{"formula": "CaCdSi2O6", "sg": "P-1, triclinic", "xc": "r2SCAN shifted to the HSE06 gap", "direct absorption onset at α = 1 μm⁻¹ [eV]": 5.98, "calculated offset of the absorption onset above the band gap [eV]": 0.66, "direct absorption onset at α = 10 μm⁻¹ [eV]": 6.86, "direct optical absorption coefficient α at λ = 589 nm [per μm]": 0.00, "η_max of an ideal 0.5 μm thick solar cell (direct transitions only) [%]": 0.0}
{"formula": "CsFe2P5O16", "sg": "Pc, monoclinic", "xc": "r2SCAN+U shifted to the HSE06 gap", "direct absorption onset at α = 1 μm⁻¹ [eV]": 4.15, "calculated offset of the absorption onset above the band gap [eV]": 0.00, "direct absorption onset at α = 10 μm⁻¹ [eV]": 4.28, "direct optical absorption coefficient α at λ = 589 nm [per μm]": 0.00, "η_max of an ideal 0.5 μm thick solar cell (direct transitions only) [%]": 0.0}